- A-site-ordered perovskite TmCu3Fe4O12 (space group Im-3): r²SCAN+U mean phonon frequency (Tm) 69 cm-1, mean phonon frequency (Cu) 269 cm-1, mean phonon frequency (Fe) 256 cm-1, mean phonon frequency (O) 443 cm-1
- orthorhombic IrF4 (space group Fdd2), +1% biaxial strain in the (100) plane: HSE calculated band gap 1.77 eV
- tetragonal CO2 (space group I-42d): r²SCAN+rVV10 Fröhlich coupling α of the electrons 1.53, binding of the electrons' large polaron 236.1 meV, mass of the electrons' large polaron 1.326 mₑ, static permittivity behind the polarons 6.1, mean energy of the longitudinal polar phonons 151 meV
- beta-SrCN2: GGA-PBEsol formation energy -0.91 eV/atom; vs measured: SrCN2 (phase not stated): formation enthalpy = -72.5 kcal/mol (298 K)
- monoclinic C16H12O5Zn (space group P2/c): r²SCAN+rVV10 density 1.78 g/cm³
- wadeite (ZrK2Si3O9), thulium-on-potassium substitution: r²SCAN with HSE06 band edges (remark: further charges may be stable; 4f levels left out) transition level above valence band (+2/+1) 5.12 eV, transition level below conduction band (+2/+1) 1.56 eV, transition level above valence band (+1/0) 5.96 eV, transition level below conduction band (+1/0) 0.72 eV
- rhombohedral CsYO2 (space group R-3m): GGA-PBEsol lowest optical phonon at the zone centre (negative if imaginary) 54.63 cm⁻¹, mean electronic relative permittivity 4.161, mean lattice thermal conductivity at 300 K 5.846 W/(m K), lattice thermal conductivity across the c axis at 300 K 6.928 W/(m K), lattice thermal conductivity along the c axis at 300 K 3.683 W/(m K), mean lattice thermal conductivity at 300 K with a single isotope of each element 5.847 W/(m K)
- tetragonal CrPt12Sn3 (space group P4/mmm): r²SCAN mean Bader basin volume (Cr) 9.7 Å³, mean Bader basin volume (Pt) 17.1 Å³, mean Bader basin volume (Sn) 13.4 Å³